{"compound": "ilmenite NaBiO3", "space_group": "R-3", "method": "r2SCAN shifted to the HSE06 gap", "calculated onset above band gap [eV]": 0.22, "onset of direct absorption at 10 per μm [eV]": 3.32, "direct absorption at 589 nm [per μm]": 0.00, "efficiency of an ideal solar cell 0.5 μm thick by direct absorption [%]": 5.9}
{"compound": "Na3PuS4", "space_group": "No. 13", "method": "r2SCAN shifted to the HSE06 gap", "calculated onset above band gap [eV]": 0.19, "onset of direct absorption at 10 per μm [eV]": 1.25, "direct absorption at 589 nm [per μm]": 17, "efficiency of an ideal solar cell 0.5 μm thick by direct absorption [%]": 22.8}
{"compound": "Cs2TcOBr5", "space_group": "I4mm", "method": "r2SCAN+rVV10 shifted to the HSE06 gap", "calculated onset above band gap [eV]": 0.58, "onset of direct absorption at 10 per μm [eV]": 2.91, "direct absorption at 589 nm [per μm]": 0.00, "efficiency of an ideal solar cell 0.5 μm thick by direct absorption [%]": 11.1}
{"compound": "chalcopyrite GaAlAs2", "space_group": "I-42d", "method": "r2SCAN shifted to the HSE06 gap", "calculated onset above band gap [eV]": 0.06, "onset of direct absorption at 10 per μm [eV]": 2.99, "direct absorption at 589 nm [per μm]": 0.55, "efficiency of an ideal solar cell 0.5 μm thick by direct absorption [%]": 18.7}
{"compound": "K7O2I2Cl", "space_group": "No. 139", "method": "r2SCAN+rVV10 shifted to the HSE06 gap", "calculated onset above band gap [eV]": 0.14, "onset of direct absorption at 10 per μm [eV]": 5.23, "direct absorption at 589 nm [per μm]": 0.00, "efficiency of an ideal solar cell 0.5 μm thick by direct absorption [%]": 10.0}
{"compound": "HgMn(SeO4)2", "space_group": "No. 12", "method": "r2SCAN+U shifted to the HSE06 gap", "calculated onset above band gap [eV]": 0.59, "direct absorption at 589 nm [per μm]": 0.00, "efficiency of an ideal solar cell 0.5 μm thick by direct absorption [%]": 6.2}
{"compound": "Na2Cu2ThSe4", "space_group": "No. 12", "method": "r2SCAN shifted to the HSE06 gap", "calculated onset above band gap [eV]": 0.64, "onset of direct absorption at 10 per μm [eV]": 3.00, "direct absorption at 589 nm [per μm]": 0.75, "efficiency of an ideal solar cell 0.5 μm thick by direct absorption [%]": 15.0}